Calculated properties

| Compound | Space group | System | Theory | Remark | Result |
|---|---|---|---|---|---|
| FrCmCl4 | P-1 | 300 K | r²SCAN+rVV10 | - | κ_ph 0.59 W/m·K; phonon thermal conductivity of the isotopically pure crystal 0.60 W/m·K; lattice thermal conductivity at a grain size of 100 nm 0.49 W/m·K; thermal diffusivity α (lattice only) 0.47 mm²/s; volumetric heat capacity at constant volume 1.27 MJ/(m³ K); heat-capacity-weighted anharmonic phonon linewidth as a percentage of frequency 5.7 |
| La2O2(SeO4) | C2/c | at 300 K | r²SCAN | - | κ_L,a 2.7 W/m·K; κ_L along b 4.2 W/m·K; lattice thermal conductivity along the c axis 4.5 W/m·K |
| manganese indium tin oxide MnIn2SnO6 | R3 | 300 K | r²SCAN+U | - | κ_ph 9.6 W/m·K; phonon thermal conductivity of the isotopically pure crystal 9.6 W/m·K; lattice thermal conductivity at a grain size of 100 nm 5.2 W/m·K; thermal diffusivity α (lattice only) 3.6 mm²/s; volumetric heat capacity at constant volume 2.65 MJ/(m³ K); heat-capacity-weighted anharmonic phonon linewidth as a percentage of frequency 1.8 |
| manganese boride Mn3B4 | Immm | 600 K | r²SCAN | metallic, and in good metals electrons carry most of the heat; by PBEsol, their part is 22 W/(m K) at 300 K; the lattice part leaves out scattering by electrons, so may be too high | κ_ph 24 W/m·K; phonon thermal conductivity of the isotopically pure crystal 24 W/m·K; lattice thermal conductivity at a grain size of 100 nm 14 W/m·K; thermal diffusivity α (lattice only) 5.3 mm²/s; volumetric heat capacity at constant volume 4.54 MJ/(m³ K); heat-capacity-weighted anharmonic phonon linewidth as a percentage of frequency 1.4 |
| olivine MnFeSiO4 | - | 600 K | r²SCAN+U | - | κ_L,a 1.4 W/m·K; κ_L along b 2.7 W/m·K; lattice thermal conductivity along the c axis 2.6 W/m·K |
| barium gadolinium palladium oxide BaGd2PdO5 | P4/mbm | 300 K | r²SCAN | - | κ_ph 3.1 W/m·K; phonon thermal conductivity of the isotopically pure crystal 3.1 W/m·K; lattice thermal conductivity at a grain size of 100 nm 2.5 W/m·K; thermal diffusivity α (lattice only) 1.3 mm²/s; volumetric heat capacity at constant volume 2.45 MJ/(m³ K); heat-capacity-weighted anharmonic phonon linewidth as a percentage of frequency 3.0 |
| barium cerium oxide Ba6CeO8 | Fm-3m | 300 K | r²SCAN | - | κ_ph 1.7 W/m·K; phonon thermal conductivity of the isotopically pure crystal 1.7 W/m·K; lattice thermal conductivity at a grain size of 100 nm 1.4 W/m·K; thermal diffusivity α (lattice only) 0.99 mm²/s; volumetric heat capacity at constant volume 1.75 MJ/(m³ K); heat-capacity-weighted anharmonic phonon linewidth as a percentage of frequency 6.8 |
| Y4N2SeS2 | C2/m | 600 K | r²SCAN | - | κ_ph 3.5 W/m·K; phonon thermal conductivity of the isotopically pure crystal 3.5 W/m·K; lattice thermal conductivity at a grain size of 100 nm 2.6 W/m·K; thermal diffusivity α (lattice only) 1.9 mm²/s; volumetric heat capacity at constant volume 1.82 MJ/(m³ K); heat-capacity-weighted anharmonic phonon linewidth as a percentage of frequency 2.7 |